hexagonal YRh5 [#191] by DFT (PBE) → shear modulus 77 GPa, Young's modulus 201 GPa